zinc-blende ZnS [F$\bar{4}$3m], at the r2SCAN+D4 geometry
functional: r2SCAN
high-frequency dielectric constant: 5.43
experiment: electronic permittivity 5.2 (sphalerite)

YAlSe$_{3}$ [Pm]
functional: HSE06
high-frequency dielectric constant: 5.36
real part of the refractive index: 2.32
birefringence: 0.238
electronic zero-frequency reflectivity R(0): 0.157
electronic part of the polarisability (α$_{el}$): 19.6 Å³ per formula unit

BaNb$_{2}$N$_{4}$ [Cc]
functional: r2SCAN
high-frequency dielectric constant: 5.87
phonon contribution to the static permittivity: 8.67
real part of the refractive index: 2.42
birefringence: 0.199
electronic zero-frequency reflectivity R(0): 0.173
electronic part of the polarisability (α$_{el}$): 20.0 Å³ per formula unit

potassium cuprate(III) (KCuO$_{2}$) [Cmcm]
functional: HSE06
high-frequency dielectric constant: 3.49
real part of the refractive index: 1.87
birefringence: 0.903
electronic zero-frequency reflectivity R(0): 0.092
electronic part of the polarisability (α$_{el}$): 7.48 Å³ per formula unit

Ba7MnFe6F34 [C2/m]
functional: r2SCAN+U and HSE06
high-frequency dielectric constant: 2.37
phonon contribution to the static permittivity: 8.82
real part of the refractive index: 1.54
birefringence: 0.009
electronic zero-frequency reflectivity R(0): 0.045
electronic part of the polarisability (α$_{el}$): 54.9 Å³ per formula unit

CaAl$_{2}$Se$_{2}$S$_{2}$ [Cccm]
functional: r2SCAN
high-frequency dielectric constant: 4.89
phonon contribution to the static permittivity: 5.46
real part of the refractive index: 2.21
birefringence: 0.175
electronic zero-frequency reflectivity R(0): 0.142
electronic part of the polarisability (α$_{el}$): 22.4 Å³ per formula unit

CaLaPS [R3m]
functional: r2SCAN and r2SCAN+rVV10
high-frequency dielectric constant: 7.58
phonon contribution to the static permittivity: 11.6
real part of the refractive index: 2.75
birefringence: 0.187
electronic zero-frequency reflectivity R(0): 0.218
electronic part of the polarisability (α$_{el}$): 16.8 Å³ per formula unit

KH$_{2}$PO$_{3}$S [Cm]
functional: HSE06
high-frequency dielectric constant: 2.58
real part of the refractive index: 1.61
birefringence: 0.087
electronic zero-frequency reflectivity R(0): 0.054
electronic part of the polarisability (α$_{el}$): 9.43 Å³ per formula unit

Sr2NbO3N [Cmcm]
functional: r2SCAN
remark: has imaginary modes
high-frequency dielectric constant: 5.73
real part of the refractive index: 2.39
birefringence: 0.644
electronic zero-frequency reflectivity R(0): 0.169
electronic part of the polarisability (α$_{el}$): 15.1 Å³ per formula unit
frequency of the highest polar LO mode: 990 1/cm

chromium(III) tetraphosphate (Cr$_{2}$P$_{4}$O$_{13}$) [P2$_{1}$/c]
functional: r2SCAN+U and HSE06
high-frequency dielectric constant: 2.88
phonon contribution to the static permittivity: 3.16
real part of the refractive index: 1.70
birefringence: 0.034
electronic zero-frequency reflectivity R(0): 0.067
electronic part of the polarisability (α$_{el}$): 20.8 Å³ per formula unit

Ag2InAlO4 [P-3m1]
functional: HSE06
high-frequency dielectric constant: 4.77
real part of the refractive index: 2.18
birefringence: 0.058
electronic zero-frequency reflectivity R(0): 0.138
electronic part of the polarisability (α$_{el}$): 13.6 Å³ per formula unit

Mg$_{3}$Nb$_{2}$O$_{8}$ [Cmce]
functional: r2SCAN
high-frequency dielectric constant: 3.41
phonon contribution to the static permittivity: 5.05
real part of the refractive index: 1.85
birefringence: 0.017
electronic zero-frequency reflectivity R(0): 0.088
electronic part of the polarisability (α$_{el}$): 16.5 Å³ per formula unit